* Sc3Ni6Ge2 [Im-3m, #229]: r²SCAN+rVV10 magnetic moment per formula unit 0.00 μB
* ScZr2Ga2 [P4/mbm, #127]: r²SCAN magnetic moment per formula unit 1.04 μB
* TaNb2Al [Cmmm, #65]: r²SCAN magnetic moment per formula unit 0.00 μB
* C4H14F2CoN2O6 [P21/c, #14]: HISS (remark: another spin order may be lower) magnetic moment per formula unit 3.00 μB
* BaCo3Pb2 [P6/mmm, #191]: GGA-PBEsol (remark: doubtful; another spin order may be lower) magnetic moment per formula unit 0.84 μB
* CoNi7Si8 [P-1, #2]: r²SCAN magnetic moment per formula unit 0.00 μB
* Mn3InC [Pm-3m, #221]: LDA (remark: other calculations of this phase find no net moment) magnetic moment per formula unit 3.92 μB
* CuSO4·5H2O [P-1]: r²SCAN+D4 magnetic moment per formula unit 1.00 μB